{"compound": "Ag₃VSeS₃", "space_group": "No. 160", "system": "at 300 K", "method": "r2SCAN+rVV10", "frequency at 50% cumulative lattice thermal conductivity [cm⁻¹]": 19, "frequency at 90% cumulative lattice thermal conductivity [cm⁻¹]": 48}
{"compound": "Bi₃ScS₆", "space_group": "No. 148", "system": "at 300 K", "method": "r2SCAN+rVV10", "frequency at 50% cumulative lattice thermal conductivity [cm⁻¹]": 24, "frequency at 90% cumulative lattice thermal conductivity [cm⁻¹]": 81}
{"compound": "Cs₃W₂Cl₉", "space_group": "No. 194", "system": "at 300 K", "method": "r2SCAN+U+rVV10", "frequency at 50% cumulative lattice thermal conductivity [cm⁻¹]": 23, "frequency at 90% cumulative lattice thermal conductivity [cm⁻¹]": 43}
{"compound": "K3BS3", "space_group": "P21/c", "system": "at 300 K", "method": "r2SCAN+rVV10", "frequency at 50% cumulative lattice thermal conductivity [cm⁻¹]": 35, "frequency at 90% cumulative lattice thermal conductivity [cm⁻¹]": 124}
{"compound": "M-YTaO₄", "system": "at 300 K", "method": "r²SCAN", "frequency at 50% cumulative lattice thermal conductivity [cm⁻¹]": 70, "frequency at 90% cumulative lattice thermal conductivity [cm⁻¹]": 301}
{"compound": "LiBaAs", "space_group": "No. 187", "system": "at 600 K", "method": "r2SCAN+rVV10", "frequency at 50% cumulative lattice thermal conductivity [cm⁻¹]": 58, "frequency at 90% cumulative lattice thermal conductivity [cm⁻¹]": 108}
{"compound": "NaCa₃RuO₆", "space_group": "No. 167", "system": "at 600 K", "method": "r²SCAN", "frequency at 50% cumulative lattice thermal conductivity [cm⁻¹]": 79, "frequency at 90% cumulative lattice thermal conductivity [cm⁻¹]": 260}
{"compound": "Ca2Ge7O16", "space_group": "P-4b2", "system": "at 300 K", "method": "r²SCAN", "frequency at 50% cumulative lattice thermal conductivity [cm⁻¹]": 77, "frequency at 90% cumulative lattice thermal conductivity [cm⁻¹]": 259}
{"compound": "ilmenite-type MgGeO3", "space_group": "R-3", "system": "at 300 K", "method": "r²SCAN", "frequency at 50% cumulative lattice thermal conductivity [cm⁻¹]": 93, "frequency at 90% cumulative lattice thermal conductivity [cm⁻¹]": 277}
{"compound": "Sr₃SeO₆", "space_group": "No. 14", "system": "at 300 K", "method": "r²SCAN", "frequency at 50% cumulative lattice thermal conductivity [cm⁻¹]": 60, "frequency at 90% cumulative lattice thermal conductivity [cm⁻¹]": 217}
{"compound": "Y₂MgSe₄", "space_group": "No. 227", "system": "at 600 K", "method": "r2SCAN+rVV10", "frequency at 50% cumulative lattice thermal conductivity [cm⁻¹]": 31, "frequency at 90% cumulative lattice thermal conductivity [cm⁻¹]": 98}
{"compound": "ordered Mg₀.₂Zn₀.₈S", "space_group": "No. 156", "system": "at 300 K", "method": "r²SCAN", "frequency at 50% cumulative lattice thermal conductivity [cm⁻¹]": 52, "frequency at 90% cumulative lattice thermal conductivity [cm⁻¹]": 113}